Simulation summary

Formula	Symmetry	Case	Functional	Result
Ba2CuHgO4	P4/mmm, no. 123	T = 300 K	r²SCAN	median free path (heat carriers) 26 nm; median speed (heat carriers) 2.1 km/s; median lifetime (heat carriers) 14 ps
CsWSbO6	Ima2	-	r²SCAN	volume 15 Å³/atom
HfZrCu	P4/mmm, no. 123	-	r²SCAN	mean Bader charge (Cu) -1.24 e
ZrV2N	P4/nmm, no. 129	-	SevenNet-l3i5 (machine-learned potential)	elastic constant C44 32.49 GPa; Poisson's ratio (Hill average) 0.341; longitudinal speed of sound in a polycrystal 6.446 km/s; transverse speed of sound in a polycrystal 3.167 km/s; elastic Debye temperature 444.5 K
BaPdPtBi2	P21/m, no. 11	-	r²SCAN+rVV10	states at the Fermi level per eV per atom of its element (Ba 5d) 0.46; states at the Fermi level per eV per atom of its element (Pd 4d) 0.20; states at the Fermi level per eV per atom of its element (Pt 5d) 0.42; states at the Fermi level per eV per atom of its element (Bi 6s) 0.038; states at the Fermi level per eV per atom of its element (Bi 6p) 0.50
cubic NaBr (100)/tetragonal ZnGa2Te4 (100)	-	-	r²SCAN+rVV10	work of separation 0.154 J/m²; shortest distance across 3.45 Å; interface dipole -0.00231 eV
In3PAsSb	Cm	-	PBEsol	volume 29 Å³/atom
NaGaCl3Br	Cm, no. 8	-	G0W0+BSE	binding energy of the lowest direct exciton 1.670 eV; energy of the lowest bright exciton 5.834 eV; refractive index at 589 nm with excitons 1.671
KLiMgBr4	P21/m	-	r²SCAN+rVV10	mean Bader basin volume (K) 22.5 Å³; mean Bader basin volume (Li) 4.0 Å³; mean Bader basin volume (Mg) 6.5 Å³; mean Bader basin volume (Br) 43.2 Å³
Dy2CdGe2	P4/mbm, no. 127	-	r²SCAN	electrons per atom (filled shells, Ge 4p) 3.1; band centre from the Fermi level (filled shells, Ge 4p) -2.88 eV
KTiO3	C2/m, no. 12	-	r²SCAN	volume 12 Å³/atom
Ti2Pt2SnSi	R3m, no. 160	-	GW (G₀W₀@r²SCAN)	computed smallest direct gap 1.670 eV
L21 NbRu2Al	-	ε_[001] = -1.6%, uniaxial	SevenNet-0 (machine-learned potential)	lowest optical phonon at the zone centre (negative if imaginary) 28.23 cm⁻¹
InGeTe3	P-31m, no. 162	-	G₀W₀@r²SCAN (with r²SCAN's spin-orbit coupling added)	computed least direct gap by G0W0 with spin-orbit coupling 1.13 eV; computed excess of the least direct gap over the band gap by G0W0 with spin-orbit coupling 0.21 eV
TaNi	P4/nmm, no. 129	-	r²SCAN	density of states within about 0.2 eV of the Fermi level 0.503 states/eV per atom; mean Fermi velocity 4.559 10⁵ m/s; Drude plasma energy (mean over directions) 4.843 eV; Drude plasma energy (in the basal plane) 5.234 eV; Drude plasma energy (along c) 3.946 eV; resistivity times mean free path, ρλ (mean over directions) 10.63 10⁻¹⁶ Ω m²
LaCoIn5	P4/mmm	-	r²SCAN	volume 24 Å³/atom
Y4ZnAl	P4/mmm, no. 123	-	PET-OMat-S (machine-learned potential)	volume 27 Å³/atom
LiTiPtIn	F-43m, no. 216	temperature: 600, bands: hse06, carriers: holes, doping: 19	AMSET without the carriers' screening of phonons (r²SCAN's bands fitted to HSE06's, with spin-orbit coupling)	Seebeck coefficient with 10¹⁹ holes per cm³ at 600 K by AMSET 630 μV/K; peak power factor with holes at 600 K by AMSET 101.0 μW/(cm K²); peak power factor with holes at 600 K by AMSET along the best axis 101.0 μW/(cm K²); ratio of the best axis's peak power factor with holes at 600 K by AMSET to the worst axis's at that doping 1.0; peak figure of merit with holes at 600 K for an assumed lattice 2.62
Sc2Ni2Ge3	Cmcm, no. 63	-	r²SCAN	computed band gap 0.0 eV
BaBiRuO6	P312, no. 149	T = 600 K	r²SCAN	lattice thermal conductivity 1.9 W/(m K); isotopically pure lattice thermal conductivity 1.9 W/(m K); lattice thermal conductivity in 100 nm grains 1.6 W/(m K); lattice thermal diffusivity 0.79 mm²/s; isochoric heat capacity 2.38 MJ/(m³ K); heat capacity weighted anharmonic linewidth percent of frequency 3.3
TaNbGe3As	Cm	-	HSE06	density of states within about 0.2 eV of the Fermi level 0.396 states/eV per atom
Sr3La2PuN6	C2/m, no. 12	-	r²SCAN	net magnetic moment 0.2 μB/atom
Mg4Pd7Si6	Im-3m	-	r²SCAN	plasma frequency 2.46 eV; rms Fermi velocity 4.38 ×10⁵ m/s; resistivity times mean free path 37.5 ×10⁻¹⁶ Ω m²
BaNbO3	P63/mmc, no. 194	mobile electrons	HSE06+SOC	Seebeck coefficient at 900 K (doping 1e+18 per cm³) -114 μV/K; Seebeck coefficient at 900 K (doping 1e+19 per cm³) -480 μV/K; Seebeck coefficient at 900 K (doping 1e+20 per cm³) -314 μV/K; Seebeck coefficient at 900 K (doping 1e+21 per cm³) -140 μV/K